crystal & space group & case & functional & remark & result \\
\hline
NaCa4B3N6 & Im-3m & - & DFT-r2SCAN & - & volume per atom 13.4 A^3/atom \\
AgAu$_{5}$ & Cmmm, no. 65 & - & DFT-r2SCAN & - & bare plasma frequency ω$_{pl}$ 8.24 eV; square root of the mean-square Fermi velocity 13.0 ×10⁵ m/s; ρ$_{0}$ × λ 9.72 ×10⁻¹⁶ Ω m²; minimum plasma frequency 8.14 eV; ω$_{p}$,max 8.32 eV; ρ$_{0λ}$ along the best axis 9.48 ×10⁻¹⁶ Ω m² \\
Ba2HfTe4 & P21/m & - & DFT-r2SCAN & - & r²SCAN energy gap without spin-orbit interaction 1.77 eV \\
amorphous O$_{66.67}$Hf$_{33.33}$ & - & cobalt in an interstitial position, site-averaged & DFT-HSE06 & this method failed its lab check; a learned potential made the glass & (0/+) CTL above the VBM 4.55 eV; donor ionization energy (0/+) 1.10 eV \\
KBa2P5O15 & Pc & - & DFT-r2SCAN & - & zz component of the K electric-field-gradient tensor in its principal axis system 1.44 ×10²¹ V/m²; potassium electric field gradient (EFG) asymmetry parameter 0.76; K quadrupolar coupling magnitude 2.09 MHz; highest-frequency K NQR line 1.14 MHz \\
MgReF6 & R-3 & - & r2SCAN shifted to the HSE06 gap & - & direct absorption onset at α = 1 μm⁻¹ 6.00 eV; calculated optical absorption onset relative to E$_{g}$ 1.87 eV; direct absorption onset at α = 10 μm⁻¹ 8.09 eV; direct absorption coefficient at 589 nm 0.00 per μm; maximum theoretical PV efficiency for a 0.5-micrometer-thick absorber (direct absorption only) 0.0 % \\
Sn$_{3}$Se$_{4}$ & Pbam, no. 55 & - & DFT-HSE06 & - & calculated electronic band gap 0.00 eV \\
Al6PAsSb4 & P1 & C substituting for P, 1 in 4 & DFT-HSE06 & - & calculated electronic gap between occupied and empty levels 0.000 eV \\